First-principles data

| Formula | Space group | Case | Functional | Remark | S at carrier concentration 1e+18 cm⁻³ and T = 900 K [μV K⁻¹] | S at carrier concentration 1e+19 cm⁻³ and T = 900 K [μV K⁻¹] | S at carrier concentration 1e+20 cm⁻³ and T = 900 K [μV K⁻¹] | S at carrier concentration 1e+21 cm⁻³ and T = 900 K [μV K⁻¹] |
|---|---|---|---|---|---|---|---|---|
| Ba$_{4}$ZrO$_{6}$ | R-3c | electrons as charge carriers | r2SCAN+SOC | The electrons are so heavy that they may hop rather than move in bands, which the calculation assumes | -813 | -615 | -416 | -215 |